First-principles data

BaSr₂Ga₂ (space group Cmc2₁, no. 36)
functional: r2SCAN+rVV10
remark: metallic, and in good metals electrons carry most of the heat
bulk-to-shear modulus ratio: 2.06
longitudinal elastic wave velocity (v_l): 2.82 km/s
sound velocity v_T (shear mode): 1.53 km/s
average sound velocity: 1.71 km/s
Debye temperature (Θ_D): 151 K
minimum lattice contribution to the thermal conductivity: 0.29 W/m-K